[r2SCAN] tetragonal ZrPd7Sn2 in I4/mmm, #139: reflectivity (450 nm) = 60 %, reflectivity (550 nm) = 64 %, reflectivity (633 nm) = 62 %, reflectivity (650 nm) = 60 %
[r2SCAN] orthorhombic W3Ru3Pt2 in Pmmm, #47: reflectivity (450 nm) = 62 %, reflectivity (550 nm) = 64 %, reflectivity (633 nm) = 66 %, reflectivity (650 nm) = 66 %
[r2SCAN] cubic CaLaIr4 in F-43m, #216: reflectivity (450 nm) = 64 %, reflectivity (550 nm) = 71 %, reflectivity (633 nm) = 69 %, reflectivity (650 nm) = 69 %
[r2SCAN] cubic CuNi2Te4 in Fd-3m, #227: reflectivity (450 nm) = 50 %, reflectivity (550 nm) = 53 %, reflectivity (633 nm) = 50 %, reflectivity (650 nm) = 50 %
[r2SCAN] tetragonal CaNi2Al9 in I41/amd, #141: reflectivity (450 nm) = 63 %, reflectivity (550 nm) = 67 %, reflectivity (633 nm) = 68 %, reflectivity (650 nm) = 69 %
[r2SCAN] orthorhombic LaYPd4 in Cmcm, #63: reflectivity (450 nm) = 46 %, reflectivity (550 nm) = 46 %, reflectivity (633 nm) = 45 %, reflectivity (650 nm) = 45 %
[r2SCAN] tetragonal HfZnGe in P4/nmm, #129: reflectivity (450 nm) = 56 %, reflectivity (550 nm) = 50 %, reflectivity (633 nm) = 48 %, reflectivity (650 nm) = 48 %
[r2SCAN] orthorhombic Ca3Au2Ga9 in Immm, #71: reflectivity (450 nm) = 66 %, reflectivity (550 nm) = 64 %, reflectivity (633 nm) = 64 %, reflectivity (650 nm) = 64 %